Calculated properties

Q: What does r2SCAN meta-GGA give for Hf2MnRh (space group Fm-3m)?
A: The electronic DOS at the Fermi energy is 0.25 per eV per atom.

Q: What does r2SCAN meta-GGA give for GdFe2AsN (space group Cmcm)?
A: The electronic DOS at the Fermi energy is 0.29 per eV per atom.

Q: What does r2SCAN+rVV10 give for Rb4TlBr6 (space group P4/mnc)?
A: The electronic DOS at the Fermi energy is 0.13 per eV per atom.

Task: estimate the r2SCAN meta-GGA result for Rh2ZnB (space group R3m).
Answer: electronic DOS at the Fermi energy 0.46 per eV per atom